Rb7Fe2O8 (space group P21/c) was studied in r2SCAN+U, where its mean atoms-in-molecules (AIM) basin volume for Rb equals 26.0 Å3, its mean atoms-in-molecules (AIM) basin volume for Fe equals 8.8 Å3 and its mean atoms-in-molecules (AIM) basin volume for O equals 18.1 Å3.
Within r2SCAN, Sr₂Cu₉Al (space group Cmmm) is found to have a shortest Cu–Cu distance of 2.48 Å, a shortest Cu–Al distance of 2.51 Å and a shortest Sr–Cu distance of 3.03 Å.